Computed values

formula & symmetry & case & method & result \\
\hline
Ba$_2$NpN$_3$ & Cmme & - & r2SCAN & electrons per atom (filled shells, N 2p) 4.0; band centre from the valence band top (filled shells, N 2p) -2.32 eV \\
HgTl2PbBr4 & C2/m & - & GW (G0W0 from r²SCAN) & computed band gap 3.1 eV \\
SrAu11Ge & C2/m & - & r2SCAN & mean Bader basin volume (Sr) 18.3 Å³; mean Bader basin volume (Au) 19.9 Å³; mean Bader basin volume (Ge) 14.5 Å³ \\
InF3 & C2/m & - & r2SCAN & bulk modulus 28 GPa \\
zincblende manganese telluride & - & - & r²SCAN+rVV10 & net magnetic moment 0.0 μB per atom \\
AgAuGa$_4$ & P4/mmm & - & r2SCAN & computed band gap 0.0 eV \\
Sr$_2$Pd$_4$CuSn$_3$ & P$\bar{4}$m2 & - & r2SCAN & states at the Fermi level 0.47 per eV per atom \\
C12H8AgF6N6P & P-1 & - & r²SCAN+rVV10 & electron mass (along b) 0.73 m_e; electron mass (at 3° from a) 7.8 m_e \\
La2MnRh3Sb4 & P-4m2 & - & r2SCAN & sizes of spin moments (with spin-orbit coupling, Mn) 3.97 μB; net spin moment (with spin-orbit coupling) 4.02 μB per formula unit \\
CaCu2SiS4 & I-42m & - & PBEsol & lowest optical phonon at the zone centre (negative if imaginary) 57.30 cm⁻¹; mean electronic relative permittivity 7.068; long-wavelength refractive index (mean over directions) 2.659; birefringence (extraordinary less ordinary index) -0.103 \\
CH$_3$CsN$_2$O & P2$_1$2$_1$2$_1$ & n-type carriers & r²SCAN + SOC & Seebeck coefficient at 600 K (doping 1e+18 per cm³) -569 μV/K; Seebeck coefficient at 600 K (doping 1e+19 per cm³) -372 μV/K; Seebeck coefficient at 600 K (doping 1e+20 per cm³) -188 μV/K; Seebeck coefficient at 600 K (doping 1e+21 per cm³) -73 μV/K \\
VFeAs2 & P21/m & - & r2SCAN & largest atomic moment 2.58 μB; magnetisation 0.00 T; size of the spin polarisation at Fermi level 0.00 %; lead of parallel spins over the best other order -64 meV per magnetic atom \\